Calculated properties

r²SCAN predicts that Mg3B2N4 (#164) has a volume of the unit cell (Z = 1) of 106.7 Å³ and a volume per atom of 11.86 Å³. r²SCAN predicts that AlB2-type TiB2 (P6/mmm) has a unit cell volume of 25.53 Å³ and a number of formula units Z of 1. r²SCAN predicts that LaCoAl (Pbcm) has a conventional cell volume (Z = 4) of 239.8 Å³. r²SCAN+SOC gives HfZrAuAg (P4mm) a unit cell volume of 78.17 Å³ and a number of formula units Z of 1. r²SCAN gives InMnHf4 (#15) a unit cell volume of 505.2 Å³ and a number of formula units Z of 4. OFR2 gives SnAuNaSe2 (#13) a volume of the conventional unit cell of 261.4 Å³ and a number of atoms in the cell of 10. SevenNet-l3i5 (machine-learned potential) predicts that La2NBi (P4/nmm) has a cell volume (Z = 2) of 223.1 Å³. r²SCAN+U+rVV10 predicts that FeTlBr4 (#52) has a volume of the conventional unit cell of 785.3 Å³, a number of atoms in the cell of 24 and a volume per atom of 32.72 Å³. PBE+D3(BJ) gives Ni2PClBr2 (Pmm2) a volume of the conventional unit cell of 121.0 Å³ and a number of formula units Z of 1. GGA-PBEsol gives HgCd5S3Te3 (#8) a unit cell volume of 704.0 Å³ and a number of formula units Z of 2. r²SCAN predicts that CdIrAlSn (Cmc21) has a cell volume of 304.4 Å³ and a number of atoms in the cell of 16. DFT-LDA predicts that H2Zn4AsPO10 (#1) has a unit cell volume (Z = 1) of 191.8 Å³. r²SCAN gives Sn4AuCu3Ca2 (#115) a unit cell volume of 217.8 Å³ and a number of formula units Z of 1. GGA-PBE gives FeB-type TiSi (#62) a volume of the conventional unit cell of 119.3 Å³ and a number of formula units Z of 4. r²SCAN+rVV10 predicts that Cs4TeS5 (#8) has a unit cell volume of 692.2 Å³, a number of formula units Z of 2 and a volume per atom of 34.61 Å³. r²SCAN gives Rh2MnGa (Fm-3m) a volume of the unit cell (16 atoms) of 218.7 Å³ and a volume per atom of 13.67 Å³. GGA-PBEsol gives Sn5C4O (#71) a cell volume of 274.5 Å³ and a number of atoms in the cell of 20. AM05 gives Tl2MgSiTe4 (#121) a unit-cell volume (16 atoms) of 503.1 Å³. GGA-PBE predicts that BaMnPb2 (I4/mmm) (remark: not the ground state) has a unit cell volume of 534.2 Å³ and a number of atoms in the cell of 16. r²SCAN+rVV10 predicts that Mn2Rb3S4 (#15) has a unit-cell volume of 999.7 Å³, a number of atoms in the cell of 36 and a volume per atom of 27.77 Å³. GGA-PBEsol gives SnGeO4 (#65) a unit cell volume (12 atoms) of 129.5 Å³. r²SCAN predicts that CuNiSb2 (#164) has a volume of the unit cell of 73.02 Å³ and a number of formula units Z of 1. r²SCAN predicts that NaAs (#71) has a unit cell volume (8 atoms) of 182.1 Å³. PET-OMat-S (machine-learned potential) gives Sn5AlMn6Zr (#187) a unit-cell volume (13 atoms) of 220.1 Å³.